DFT results

Y2OsAgC [P4/mmm] was studied in PBEsol, where its unit cell volume (Z = 1) equals 93.92 Å³.

TaNbRh4Al6 [I4/mmm] was studied in PET-OMat-S (machine-learned potential), where its unit cell volume (24 atoms) equals 351.1 Å³.